{"formula": "Na2Fe(AsO4)(CO3)", "sg": "P21/m", "xc": "r2SCAN+U", "electron density of states mass [m_e]": 12, "effective density of conduction states at 300 K [per cm³]": 1.1e+21, "distance to the next conduction band of its spin [eV]": 0.02, "hole density of states mass [m_e]": 17, "effective density of valence states at 300 K [per cm³]": 1.7e+21, "distance to the next valence band of its spin [eV]": 0.00}
{"formula": "rhombohedral Br6LiNaSr2", "sg": "R3", "xc": "r2SCAN+rVV10", "electron density of states mass [m_e]": 0.35, "effective density of conduction states at 300 K [per cm³]": 5.2e+18, "distance to the next conduction band [eV]": 1.26, "hole mass [m_e]": 3.9, "hole density of states mass [m_e]": 3.8, "effective density of valence states at 300 K [per cm³]": 1.9e+20}
{"formula": "C5H6Br2S5", "sg": "P-1", "xc": "r2SCAN+rVV10", "electron density of states mass [m_e]": 4.5, "effective density of conduction states at 300 K [per cm³]": 2.4e+20, "distance to the next conduction band [eV]": 0.01, "hole mass [m_e]": 3.3, "hole density of states mass [m_e]": 6.1, "effective density of valence states at 300 K [per cm³]": 3.8e+20}
{"formula": "trigonal nickel fluorosilicate (NiSiF6)", "sg": "P-31c", "xc": "r2SCAN+U", "electron density of states mass [m_e]": 41, "effective density of conduction states at 300 K [per cm³]": 6.5e+21, "distance to the next conduction band of its spin [eV]": 0.00, "hole mass [m_e]": 32, "hole density of states mass [m_e]": 38, "effective density of valence states at 300 K [per cm³]": 6e+21}
{"formula": "monoclinic C8H10O8P2U", "sg": "P2_1/c", "xc": "r2SCAN+rVV10", "electron density of states mass [m_e]": 28, "effective density of conduction states at 300 K [per cm³]": 3.7e+21, "distance to the next conduction band [eV]": 0.00, "hole mass [m_e]": 4.8, "hole density of states mass [m_e]": 4.2, "effective density of valence states at 300 K [per cm³]": 2.1e+20}
{"formula": "trigonal BaCl6CrNa", "sg": "P312", "xc": "r2SCAN+U+rVV10", "electron density of states mass [m_e]": 13, "effective density of conduction states at 300 K [per cm³]": 1.2e+21, "distance to the next conduction band of its spin [eV]": 0.00, "hole mass [m_e]": 10, "hole density of states mass [m_e]": 8.5, "effective density of valence states at 300 K [per cm³]": 6.2e+20}
{"formula": "monoclinic Fe7MnO32P8", "sg": "Pm", "xc": "r2SCAN+U", "electron density of states mass [m_e]": 4.7, "effective density of conduction states at 300 K [per cm³]": 2.6e+20, "distance to the next conduction band of its spin [eV]": 0.62, "distance to the conduction bottom of the other spin [eV]": 0.67, "hole mass [m_e]": 24, "hole density of states mass [m_e]": 6.3}
{"formula": "hexagonal Cs2Ge3O9Ti", "sg": "P6_3/m", "xc": "DFT-r2SCAN", "electron density of states mass [m_e]": 2.8, "effective density of conduction states at 300 K [per cm³]": 1.2e+20, "distance to the next conduction band [eV]": 0.04, "hole mass [m_e]": 4.6, "hole density of states mass [m_e]": 10, "effective density of valence states at 300 K [per cm³]": 8e+20}
{"formula": "rhombohedral Br12RhY7", "sg": "R-3", "xc": "r2SCAN+rVV10", "electron density of states mass [m_e]": 6.9, "effective density of conduction states at 300 K [per cm³]": 4.5e+20, "distance to the next conduction band [eV]": 0.13, "hole mass [m_e]": 1.9, "hole density of states mass [m_e]": 5.5, "effective density of valence states at 300 K [per cm³]": 3.3e+20}
{"formula": "trigonal Cl6KRhRu", "sg": "P312", "xc": "r2SCAN+rVV10", "electron density of states mass [m_e]": 10, "effective density of conduction states at 300 K [per cm³]": 8.5e+20, "distance to the next conduction band [eV]": 0.02, "hole mass [m_e]": 21, "hole density of states mass [m_e]": 17, "effective density of valence states at 300 K [per cm³]": 1.8e+21}
{"formula": "trigonal Al2O9Sr3W", "sg": "P-3m1", "xc": "DFT-r2SCAN", "electron density of states mass [m_e]": 1.8, "effective density of conduction states at 300 K [per cm³]": 6.1e+19, "distance to the next conduction band [eV]": 0.07, "hole mass [m_e]": 1.6, "hole density of states mass [m_e]": 1.9, "effective density of valence states at 300 K [per cm³]": 6.6e+19}
{"formula": "Li2CeCoO4", "sg": "I-42m", "xc": "r2SCAN+U", "electron density of states mass [m_e]": 17, "effective density of conduction states at 300 K [per cm³]": 1.7e+21, "distance to the next conduction band of its spin [eV]": 0.00, "hole mass [m_e]": 7.9, "hole density of states mass [m_e]": 15, "effective density of valence states at 300 K [per cm³]": 1.4e+21}
{"formula": "Ca2PbHfO6", "sg": "P21/c", "xc": "DFT-r2SCAN", "electron density of states mass [m_e]": 0.60, "effective density of conduction states at 300 K [per cm³]": 1.2e+19, "distance to the next conduction band [eV]": 0.25, "hole mass [m_e]": 4.0, "hole density of states mass [m_e]": 7.3, "effective density of valence states at 300 K [per cm³]": 5e+20}
{"formula": "trigonal CsO12Se2Ta3", "sg": "P-3m1", "xc": "DFT-r2SCAN", "electron density of states mass [m_e]": 1.9, "effective density of conduction states at 300 K [per cm³]": 6.8e+19, "distance to the next conduction band [eV]": 0.15, "hole mass [m_e]": 2.9, "hole density of states mass [m_e]": 3.9, "effective density of valence states at 300 K [per cm³]": 1.9e+20}
{"formula": "rhombohedral CrGaO6V2", "sg": "R3", "xc": "r2SCAN+U", "electron density of states mass [m_e]": 2.3, "effective density of conduction states at 300 K [per cm³]": 9e+19, "distance to the next conduction band of its spin [eV]": 0.26, "distance to the conduction bottom of the other spin [eV]": 1.06, "hole mass [m_e]": 6.5, "hole density of states mass [m_e]": 8.5}
{"formula": "tetragonal KO8Os2Rb", "sg": "I-4m2", "xc": "DFT-r2SCAN", "electron density of states mass [m_e]": 9.9, "effective density of conduction states at 300 K [per cm³]": 7.9e+20, "distance to the next conduction band of its spin [eV]": 0.09, "distance to the conduction bottom of the other spin [eV]": 0.25, "hole mass [m_e]": 9.2, "hole density of states mass [m_e]": 4.9}
{"formula": "monoclinic phosphoric acid (H3PO4)", "sg": "P2_1/c", "xc": "r2SCAN+rVV10", "electron density of states mass [m_e]": 0.52, "effective density of conduction states at 300 K [per cm³]": 9.4e+18, "distance to the next conduction band [eV]": 1.07, "hole mass [m_e]": 4.5, "hole density of states mass [m_e]": 5.0, "effective density of valence states at 300 K [per cm³]": 2.8e+20}
{"formula": "triclinic SSbSeTl", "sg": "P-1", "xc": "r2SCAN+rVV10", "electron density of states mass [m_e]": 1.0, "effective density of conduction states at 300 K [per cm³]": 2.7e+19, "distance to the next conduction band [eV]": 0.35, "hole mass [m_e]": 0.53, "hole density of states mass [m_e]": 0.57, "effective density of valence states at 300 K [per cm³]": 1.1e+19}
{"formula": "trigonal BaO6PtTe", "sg": "P312", "xc": "DFT-r2SCAN", "electron density of states mass [m_e]": 3.4, "effective density of conduction states at 300 K [per cm³]": 1.5e+20, "distance to the next conduction band [eV]": 0.58, "hole mass [m_e]": 7.2, "hole density of states mass [m_e]": 11, "effective density of valence states at 300 K [per cm³]": 9.7e+20}
{"formula": "Li3Pm2DyS6", "sg": "C2/m", "xc": "DFT-r2SCAN", "electron density of states mass [m_e]": 1.2, "effective density of conduction states at 300 K [per cm³]": 3.2e+19, "distance to the next conduction band [eV]": 0.58, "hole mass [m_e]": 0.97, "hole density of states mass [m_e]": 2.3, "effective density of valence states at 300 K [per cm³]": 9e+19}
{"formula": "orthorhombic CuHfKS2Se", "sg": "Cmcm", "xc": "DFT-r2SCAN", "electron density of states mass [m_e]": 2.3, "effective density of conduction states at 300 K [per cm³]": 8.9e+19, "distance to the next conduction band [eV]": 0.00, "hole mass [m_e]": 0.57, "hole density of states mass [m_e]": 1.4, "effective density of valence states at 300 K [per cm³]": 4e+19}
{"formula": "GaPSe4", "sg": "C2221", "xc": "r2SCAN+rVV10", "electron density of states mass [m_e]": 1.1, "effective density of conduction states at 300 K [per cm³]": 2.9e+19, "distance to the next conduction band [eV]": 0.14, "hole mass [m_e]": 0.64, "hole density of states mass [m_e]": 0.60, "effective density of valence states at 300 K [per cm³]": 1.2e+19}
{"formula": "monoclinic C14H16Ag2F6N6O8S2", "sg": "C2/m", "xc": "r2SCAN+rVV10", "electron density of states mass [m_e]": 5.6, "effective density of conduction states at 300 K [per cm³]": 3.3e+20, "distance to the next conduction band [eV]": 0.16, "hole mass [m_e]": 2.9, "hole density of states mass [m_e]": 4.5, "effective density of valence states at 300 K [per cm³]": 2.4e+20}
{"formula": "Rb3NaAg2Bi2", "sg": "Pm", "xc": "r2SCAN+rVV10", "electron density of states mass [m_e]": 0.21, "effective density of conduction states at 300 K [per cm³]": 2.3e+18, "distance to the next conduction band [eV]": 0.32, "hole mass [m_e]": 2.5, "hole density of states mass [m_e]": 4.3, "effective density of valence states at 300 K [per cm³]": 2.3e+20}